DFT results

LiTlOs2O8 (C2/m), 189Os Mössbauer spectrum / r2SCAN meta-GGA / δ(Os) relative to the ¹⁸⁹Ir source -2.67 mm/s